Calculated properties

the thallium zirconium selenide TlZr2Se4 [Cmcm] was studied in r2SCAN+rVV10, where its crystal density equals 6.72 g/cm³, its ΔE vs. competing phases equals 72 meV atom⁻¹, its cohesive energy Ec equals 4.88 eV per atom and its density of states at the Fermi level equals 0.36 per eV per atom.

Within r2SCAN, Ti7WSnO [C2221] is found to have a crystal density of 6.85 g/cm³, a cohesive energy Ec of 5.36 eV per atom and a density of states at the Fermi level of 0.812 per eV per atom.

Within r2SCAN, Al1 B1 N1 P1 [Pmc2_1] is found to have a crystal density of 3.205 g/cm³, a mean distance to the closest neighbouring atom of 1.764 Å, a unit-cell edge length a of 2.674 Å, a lattice constant b of 5.598 Å, a unit cell dimension c of 5.730 Å and a ⟨d⟩ from the B site to its 2 NNs of 1.555 Å.

the gallium titanium vanadium oxide GaTi2VO8 [Pmma] was studied in r2SCAN+rVV10, where its crystal density equals 4.67 g/cm³, its ΔE vs. competing phases equals 34 meV atom⁻¹ and its cohesive energy Ec equals 6.23 eV per atom.